Crystal; Symmetry; Theory; Remark; Result
Nb2Si2O12S; Cc; r2SCAN; -; maximum polar-mode LO frequency ωLO 1268 cm⁻¹
Mo3InLiO8; P3m1; r2SCAN+U; -; "mh* (ab plane) 5.0 mₑ; hole effective mass along [001] 3.9 mₑ"
Al4CuLuGe2; R-3m; N12; -; density of states within about 0.2 eV of the Fermi energy 0.169 states/eV per atom
Ga2SbP(102) slab; I-42d; r2SCAN+rVV10; -; surface formation energy 0.82 J/m²
a-Sb39Se27S34; -; r2SCAN+rVV10; a learned potential made the glass; mass density ρm 4.63 g/cm³
Zn6MoNb2; Cmmm; r2SCAN; -; average volume per atom 15.0 Å^3/atom
ScBa2O3F; P4/nmm; r2SCAN; -; "mean Ba Bader volume 24.2 Å³; mean Sc Bader volume 8.4 Å³; mean O Bader volume 14.6 Å³; mean F Bader volume 16.5 Å³"
NaLiRuO3; C2/m; r2SCAN; -; "me* at 3° from [10−1] 9.3 mₑ; me* at 2° from [101] 25 mₑ"